{"formula": "La2PdSi2", "sg": "C2/m", "xc": "r2SCAN", "energy above hull [meV/atom]": 8, "cohesive energy [eV/atom]": 5.18, "states at Fermi level [per eV per atom]": 0.43, "unenhanced Sommerfeld coefficient [mJ/(mol K²)]": 5.00, "density [g/cm³]": 6.12}
{"formula": "Mn", "sg": "P63/mmc", "case": "(0001) surface, 15.9 Å film", "xc": "PBEsol+DMFT", "electronic heat capacity coefficient γ [mJ/(mol K²)]": 4.671}
{"formula": "NiPt", "sg": "Amm2", "xc": "PBEsol+DMFT", "electronic heat capacity coefficient γ [mJ/(mol K²)]": 19.988, "measured": "Pt0.5Ni0.5 (alloy, disordered fcc, Fm-3m): Sommerfeld coefficient = 12.81 mJ/(mol K²) (polycrystal, disordered, low-temperature specific heat)"}
{"formula": "Hf3Al3C", "sg": "Fd-3m", "xc": "r2SCAN", "energy above hull [meV/atom]": 84, "cohesive energy [eV/atom]": 5.94, "states at Fermi level [per eV per atom]": 0.66, "unenhanced Sommerfeld coefficient [mJ/(mol K²)]": 10.92, "density [g/cm³]": 9.10, "formation energy with spin-orbit coupling [eV/atom]": -0.594}
{"formula": "Au2S", "sg": "P4/nmm", "xc": "r²SCAN+rVV10", "energy above hull [meV/atom]": 124, "cohesive energy [eV/atom]": 3.50, "states at Fermi level [per eV per atom]": 0.006, "unenhanced Sommerfeld coefficient [mJ/(mol K²)]": 0.039, "density [g/cm³]": 10.49, "formation energy with spin-orbit coupling [eV/atom]": 0.086, "measured": "Au2S (cubic, Pn-3m): density = 11 g/cm³ (298 K)"}
{"formula": "CaLa2CoBi", "sg": "P4/mmm", "xc": "r²SCAN+rVV10", "energy above hull [meV/atom]": 87, "cohesive energy [eV/atom]": 4.14, "states at Fermi level [per eV per atom]": 0.46, "unenhanced Sommerfeld coefficient [mJ/(mol K²)]": 5.45, "density [g/cm³]": 6.79, "formation energy with spin-orbit coupling [eV/atom]": -0.482}
{"formula": "VMo3", "sg": "Fm-3m", "xc": "PET-OMAD-S (machine-learned potential)", "lowest optical phonon at the zone centre (negative if imaginary) [cm⁻¹]": 220.6, "mean linear thermal expansion coefficient at 300 K [10⁻⁶/K]": 5.194, "mean Grüneisen parameter at 300 K": 1.448, "heat capacity at constant pressure at 300 K [J/(mol K)]": 92.28, "entropy at 298.15 K [J/(mol K)]": 108.16}
{"formula": "TiSnS3Se", "sg": "Pm", "xc": "PBEsol+DMFT", "electronic heat capacity coefficient γ [mJ/(mol K²)]": 3.168}
{"formula": "MgHf2ZrN4", "sg": "Imma", "xc": "r2SCAN", "energy above hull [meV/atom]": 31, "cohesive energy [eV/atom]": 6.70, "states at Fermi level [per eV per atom]": 0.21, "unenhanced Sommerfeld coefficient [mJ/(mol K²)]": 3.92, "density [g/cm³]": 9.56, "formation energy with spin-orbit coupling [eV/atom]": -1.791}
{"formula": "M-type LuTaO4", "sg": "C2/c", "xc": "r2SCAN", "isochoric heat capacity (50 K) [J/(mol K)]": 20.4, "isochoric heat capacity (100 K) [J/(mol K)]": 50.4, "isochoric heat capacity (200 K) [J/(mol K)]": 90.6, "isochoric heat capacity (298 K) [J/(mol K)]": 113.4, "isochoric heat capacity (600 K) [J/(mol K)]": 138.0, "isochoric heat capacity (1000 K) [J/(mol K)]": 145.2}
{"formula": "glassy 69.9ZnO-7.5Al2O3-14SiO2-8.6SnO2 (mol%)", "xc": "r²SCAN+rVV10", "remark": "a learned potential made the glass", "vibrational entropy at 300 K [k_B per atom]": 2.43, "zero-point energy [meV/atom]": 71.5}
{"formula": "FePt2Cu3", "sg": "Fddd", "xc": "r2SCAN", "energy above hull [meV/atom]": 55, "cohesive energy [eV/atom]": 4.79, "states at Fermi level [per eV per atom]": 0.51, "unenhanced Sommerfeld coefficient [mJ/(mol K²)]": 7.26, "density [g/cm³]": 13.52, "formation energy with spin-orbit coupling [eV/atom]": -0.158}
{"formula": "ZrTiCo4", "sg": "F-43m", "xc": "PBEsol+DMFT", "electronic heat capacity coefficient γ [mJ/(mol K²)]": 27.432}
{"formula": "ZrZn2", "sg": "P63/mmc", "xc": "r2SCAN", "energy above hull [meV/atom]": 15, "cohesive energy [eV/atom]": 3.24, "states at Fermi level [per eV per atom]": 0.26, "unenhanced Sommerfeld coefficient [mJ/(mol K²)]": 1.80, "density [g/cm³]": 7.20, "measured": "ZrZn2 (cubic Laves phase (MgCu2 type), Fd-3m): Sommerfeld coefficient = 38.1 mJ/(mol K²) (zero field, heat-pulse calorimetry); ZrZn2 (cubic, Fd-3m): density = 7.16 g/cm³"}
{"formula": "BaTiAs2", "sg": "P63/mmc", "case": "on the lattice of BaHfAs2", "xc": "PBEsol+DMFT", "electronic heat capacity coefficient γ [mJ/(mol K²)]": 2.460}
{"formula": "GaCr12N6", "sg": "R-3", "xc": "r²SCAN, harmonic", "ratio of the lowest phonon gap's upper edge to its lower (1 if there is no gap) by r2SCAN": 1.33, "zero-point energy by r2SCAN [meV per atom]": 63.0, "vibrational entropy at 298 K by r2SCAN [J/(mol K)]": 380, "harmonic heat capacity per volume at 298 K by r2SCAN [MJ/(m³·K)]": 3.4}
{"formula": "Ba2SnS4", "sg": "P21/c", "xc": "r²SCAN, harmonic", "ratio of the lowest phonon gap's upper edge to its lower (1 if there is no gap) by r2SCAN": 1.06, "zero-point energy by r2SCAN [meV per atom]": 29.8, "vibrational entropy at 298 K by r2SCAN [J/(mol K)]": 265.3}
{"formula": "SbNO", "sg": "I212121", "xc": "PET-OMAD-S (machine-learned potential)", "lowest optical phonon at the zone centre (negative if imaginary) [cm⁻¹]": 149.0, "mean linear thermal expansion coefficient at 300 K [10⁻⁶/K]": 8.799, "mean Grüneisen parameter at 300 K": 0.350, "heat capacity at constant pressure at 300 K [J/(mol K)]": 56.67, "entropy at 298.15 K [J/(mol K)]": 70.71}
{"formula": "EuAl3(BO3)4", "sg": "C2", "xc": "r2SCAN", "isochoric heat capacity (50 K) [J/(mol K)]": 24, "isochoric heat capacity (100 K) [J/(mol K)]": 82, "isochoric heat capacity (200 K) [J/(mol K)]": 208, "isochoric heat capacity (298 K) [J/(mol K)]": 292, "isochoric heat capacity (600 K) [J/(mol K)]": 414, "isochoric heat capacity (1000 K) [J/(mol K)]": 462}
{"formula": "HfTaN2", "sg": "P-3m1", "xc": "PET-OMAD-S (machine-learned potential)", "entropy at 298.15 K [J/(mol K)]": 90.56}
{"formula": "Ba2Bi", "sg": "I4/mmm", "xc": "r²SCAN+rVV10", "energy above hull [meV/atom]": 20, "cohesive energy [eV/atom]": 3.34, "states at Fermi level [per eV per atom]": 0.41, "unenhanced Sommerfeld coefficient [mJ/(mol K²)]": 2.91, "density [g/cm³]": 6.04, "formation energy with spin-orbit coupling [eV/atom]": -0.990}
{"formula": "Cu(IO3)2", "sg": "P21", "xc": "harmonic phonons (r²SCAN+U, with PBEsol+U's Born charges)", "zero-point energy by r2SCAN+U [meV per atom]": 62.7, "vibrational entropy at 298 K by r2SCAN+U [J/(mol K)]": 212.4, "harmonic heat capacity at 298 K by r2SCAN+U [J/(mol K)]": 174.6, "measured": "Cu(IO3)2 (phase not stated): standard entropy = 222 J/(mol K) (298.15 K)"}
{"formula": "Nb4N5", "sg": "I4/m", "xc": "PBEsol+DMFT", "electronic heat capacity coefficient γ [mJ/(mol K²)]": 4.410}
{"formula": "CaAgScF6", "sg": "P42nm", "xc": "r2SCAN", "vibrational entropy (50 K) [J/(mol K)]": 33.3, "vibrational entropy (100 K) [J/(mol K)]": 88.2, "vibrational entropy (200 K) [J/(mol K)]": 186.3, "vibrational entropy (298 K) [J/(mol K)]": 260.1, "vibrational entropy (600 K) [J/(mol K)]": 405.9, "vibrational entropy (1000 K) [J/(mol K)]": 517.5}